Computed values

OsRuRh8 [P2/m] (-2% biaxial strain in the (100) plane) was studied in DFT-PBEsol, where its calculated band gap equals 0.0 eV.
Sn2Pb3Si3 [Cmm2] (-1% biaxial strain in the (001) plane) was studied in TM, where its density of states within about 0.2 eV of the Fermi level equals 0.181 states/eV per atom.
Within DFT-r2SCAN, Au6 Pt1 Sc2 [C2/m, monoclinic] is found to have an absorption of a small sphere in water (400 to 700 nm) of 15 μm²/μm³ and an absorption of a small sphere in water (700 to 1350 nm) of 6.0 μm²/μm³.
B2 Eu1 Ir2 [Fddd, orthorhombic] was studied in DFT-r2SCAN, where its bulk modulus equals 187 GPa.
Within r2SCAN+rVV10 and r2SCAN, Cl6 Pb2 Pd1 [P21/c, monoclinic] is found to have a strongest infrared line of 149 cm-1, a strongest infrared line's intensity of 202 km/mol, a total infrared intensity of 1611 km/mol and a highest polar longitudinal frequency of 332 cm-1.
Within DFT-HSE06, Zn on Ca's site in CaZnF4 [I41/a] is found to have a transition level above valence band (+1/0) of 0.72 eV and a transition level below conduction band (+1/0) of 7.03 eV.
In2GaAlP3Sb [Cm] was studied in r2SCAN+D3(BJ) (remark: doubtful: it includes the strain energy of another functional's geometry), where its formation energy equals -0.3 eV/atom.
Within DFT-r2SCAN, Al1 Nb8 [Fmmm, orthorhombic] is found to have an electrons per atom (filled shells, Nb 4d) of 4.2, a band centre from the Fermi level (filled shells, Nb 4d) of -1.74 eV, an electrons per atom (filled shells, Al 3p) of 2.2 and a band centre from the Fermi level (filled shells, Al 3p) of -2.62 eV.
Within r2SCAN+rVV10, Cd1 I8 Na6 [Fm-3m, cubic] is found to have a nearest neighbours (Cd–I) of 3.03 Å and a nearest neighbours (Na–I) of 3.18 Å.
cubic NiAl(110) on tetragonal Bi2O2Se(103) was studied in r2SCAN+rVV10, where its shortest distance across equals 1.81 Å.
Within DFT-r2SCAN, La1 Ru2 Si2 [I4/mmm, tetragonal] is found to have a highest mode slope of 2.6 cm-1/GPa, a highest mode Gruneisen parameter of 0.79, a least Gruneisen parameter of modes from 50 cm-1 of 0.77 and a bulk modulus of 119 GPa.
Holes in As1 Ru1 Ta1 [F-43m, cubic] was studied in HSE06+SOC, where its Seebeck coefficient at 900 K (doping 1e+18 per cm³) equals 746 μV/K, its Seebeck coefficient at 900 K (doping 1e+19 per cm³) equals 555 μV/K, its Seebeck coefficient at 900 K (doping 1e+20 per cm³) equals 359 μV/K and its Seebeck coefficient at 900 K (doping 1e+21 per cm³) equals 178 μV/K.
Within DFT (LDA), C12H12Cl4AgN2 [P-1, triclinic] (at the lattice parameters of C12H12Cl4CuN2) (remark: doubtful: a missing or small moment may come from starting with too little spin, or none) is found to have a density of states within about 0.4 eV of the Fermi level of 0.087 states/eV per atom.
As1 Sb2 Sc6 Se3 [C2/m, monoclinic] was studied in DFT-r2SCAN, where its quadrupole coupling size (As) equals 8.59 MHz and its highest NQR line (As) equals 4.59 MHz.
Within DFT-r2SCAN, In1 La1 Sn2 [P4/mmm, tetragonal] is found to have an interband ε2 (3 eV) of 12 and an interband ε2 (5 eV) of 6.9.
B2 Ir2 Rh1 Y1 [Cmmm, orthorhombic] was studied in DFT-r2SCAN, where its bulk modulus equals 249 GPa.
Within DFT-PBEsol, Ag2 Ga1 La1 Pt1 [I4mm, tetragonal] is found to have a density of 10.25 g/cm³, a mean distance to the nearest neighbour of 2.635 Å, a lattice constant a of 4.054 Å, a lattice constant c of 12.21 Å and a mean distance from the Ag site to its 8 nearest neighbours of 2.796 Å.
Within AM05, Al6 Cu1 Ni2 Pt3 [Cmmm, orthorhombic] ((001) biaxial strain, ε = -0.75%) is found to have a density of states within about 0.4 eV of the Fermi level of 0.357 states/eV per atom.
Within r2SCAN+rVV10, LiIn3As2Se2 [P-4m2] is found to have a formation energy of -0.7 eV/atom.
ZrNiBN [P4/nmm] was studied in DFT-r2SCAN, where its bulk modulus equals 256 GPa.
Nb1 Pt14 Ti1 [P4/mmm, tetragonal] was studied in DFT-r2SCAN, where its reflectance (450 nm) equals 66 %, its reflectance (550 nm) equals 68 %, its reflectance (633 nm) equals 71 % and its reflectance (650 nm) equals 71 %.
Within DFT-r2SCAN, BaSnF6 (barium hexafluorostannate) [R-3, rhombohedral] (at 300 kelvin) is found to have a lattice thermal conductivity within one 100 nm grain (a) of 1.6 W/(m K), a lattice thermal conductivity within one 100 nm grain (b) of 1.6 W/(m K) and a lattice thermal conductivity within one 100 nm grain (c) of 2.2 W/(m K).
In2 Y1 Zr1 [P4/mmm, tetragonal] was studied in DFT-r2SCAN, where its largest spin moment within a sphere equals 0.30 μB.
Bi1 La1 Mg4 O8 [P2221, orthorhombic] (spin-paired calculation) was studied in DFT-r2SCAN, where its density equals 5.26 g/cm³ and its cohesive energy equals 5.03 eV/atom.